First-principles data

cubic Cs2NaCrF6 (cesium sodium chromium fluoride) in Fm-3m, no. 225
functional: HSE06
unit cell volume (40 atoms): 672.2 Å³

orthorhombic intermetallic Sc2Pt11Bi4 in Amm2, no. 38
functional: r2SCAN
cell volume (34 atoms): 693.3 Å³